Formula & Space group & Theory & Calculated Eg [eV] \\
\hline
MgNi11 & P-3m1 & r²SCAN & 0.0 \\